{"compound": "Rb2CuCl2F4", "space_group": "I4/mmm", "method": "r2SCAN", "unit cell volume (Z = 2) [Å³]": 333.9}
{"compound": "KPb3", "space_group": "R-3m", "method": "PBEsol", "unit cell volume (hexagonal axes) [Å³]": 1144, "number of formula units Z": 9}
{"compound": "SmMnCoSiC", "space_group": "Amm2", "method": "r2SCAN", "conventional cell volume (Z = 4) [Å³]": 279.0}
{"compound": "NiBeP", "space_group": "Pnma", "method": "r2SCAN", "unit-cell volume [Å³]": 136.7, "number of atoms in the cell": 12}
{"compound": "SrAs2O6", "space_group": "P-31m", "method": "PET-OMAD-S (machine-learned potential)", "conventional cell volume [Å³]": 114.4, "number of atoms in the cell": 9}
{"compound": "NaGd(CO3)2", "space_group": "Pmc2_1", "method": "r2SCAN", "conventional cell volume [Å³]": 221.4, "number of atoms in the cell": 20}
{"compound": "AgAu2PdIn2", "space_group": "P3m1", "method": "r2SCAN", "unit cell volume (Z = 1) [Å³]": 109.4}
{"compound": "rocksalt GaAs", "space_group": "Fm-3m", "method": "SCAN", "unit cell volume (Z = 4) [Å³]": 150.7, "volume per atom [Å³]": 18.84}
{"compound": "CuPt-ordered Ga2PAs", "space_group": "R3m", "method": "LDA", "unit cell volume (hexagonal axes) [Å³]": 254.0, "number of atoms in the cell": 12}
{"compound": "CdMgS2", "space_group": "P4/mmm", "method": "WC", "cell volume V [Å³]": 75.93, "number of formula units Z": 1}
{"compound": "AlB2-type VB2", "method": "PBE", "unit cell volume [Å³]": 23.50, "number of formula units Z": 1}
{"compound": "AuVO3", "space_group": "Pm-3m", "method": "r2SCAN", "cell volume [Å³]": 53.75, "number of formula units Z": 1, "volume per atom [Å³]": 10.75}
{"compound": "NaLi2Sb", "space_group": "Fm-3m", "method": "PBEsol", "unit cell volume [Å³]": 310.9, "number of atoms in the cell": 16}
{"compound": "Sr3ZrTi2O9", "space_group": "P-3m1", "method": "r2SCAN", "unit-cell volume [Å³]": 189.9, "number of formula units Z": 1, "volume per atom [Å³]": 12.66}
{"compound": "Zn2Cd5Te7", "space_group": "Imm2", "method": "r2SCAN", "cell volume (28 atoms) [Å³]": 930.0}
{"compound": "Mn2RuGaN", "space_group": "P4/mmm", "method": "PET-OMat-S (machine-learned potential)", "conventional cell volume (5 atoms) [Å³]": 57.91, "volume per atom [Å³]": 11.58}
{"compound": "MnBi2Te4", "space_group": "R-3m", "method": "LDA", "volume of the conventional unit cell (hexagonal axes, 21 atoms) [Å³]": 634.2}
{"compound": "Sr5Hg2", "space_group": "C2/c", "method": "r2SCAN", "unit cell volume (28 atoms) [Å³]": 1194, "volume per atom [Å³]": 42.65}
{"compound": "AgF3", "space_group": "R-3c", "method": "r2SCAN", "conventional cell volume (hexagonal axes, Z = 6) [Å³]": 364.1, "volume per atom [Å³]": 15.17}
{"compound": "KAuCdS2", "space_group": "P2/c", "method": "PET-OMat-S+D3(BJ) (machine-learned potential)", "unit cell volume [Å³]": 253.3, "number of atoms in the cell": 10, "volume per atom [Å³]": 25.33}
{"compound": "WMo3Se4Te4", "space_group": "Cm", "method": "HSE06+D3", "unit cell volume [Å³]": 535.5, "number of atoms in the cell": 24}
{"compound": "TaNbP2", "space_group": "Pc", "method": "PBEsol", "cell volume (8 atoms) [Å³]": 124.2}
{"compound": "WNb3Si4", "space_group": "Pm", "method": "PET-MAD-S 1.6 (machine-learned potential)", "remark": "doubtful: it relaxed to a cell whose proportions differ from the given one's by over 8%", "conventional cell volume (Z = 1) [Å³]": 119.5, "volume per atom [Å³]": 14.93}
{"compound": "In5GaAs5Sb", "space_group": "P3m1", "method": "RPBE", "unit cell volume [Å³]": 369.5, "number of formula units Z": 1}
{"compound": "KClF2", "space_group": "R-3m", "method": "r2SCAN", "volume of the unit cell (hexagonal axes, 12 atoms) [Å³]": 274.3}
{"compound": "Ce2WMoN6", "space_group": "P21/c", "method": "r2SCAN", "volume of the conventional unit cell [Å³]": 242.2, "number of atoms in the cell": 20}
{"compound": "Mn4FeIr3", "space_group": "I4/mmm", "method": "PBEsol", "unit-cell volume (16 atoms) [Å³]": 205.2}
{"compound": "SbAs", "space_group": "R3m", "method": "MACE-MPA-0 (machine-learned potential)", "remark": "doubtful: it relaxed to a cell whose proportions differ from the given one's by over 8%", "cell volume V (hexagonal axes) [Å³]": 163.6, "number of formula units Z": 3, "volume per atom [Å³]": 27.26}
{"compound": "C17H13N3O", "space_group": "P-1", "method": "r²SCAN+rVV10", "unit cell volume (Z = 2) [Å³]": 650.8}
{"compound": "Rh7Ag", "space_group": "Fm-3m", "method": "MS-PBEl", "cell volume (Z = 4) [Å³]": 449.0}
{"compound": "Re3C", "space_group": "P-6m2", "method": "HSE06", "unit-cell volume [Å³]": 48.70, "number of atoms in the cell": 4}
{"compound": "RbTl3I4", "space_group": "Cmmm", "method": "r2SCAN", "unit cell volume (16 atoms) [Å³]": 728.2}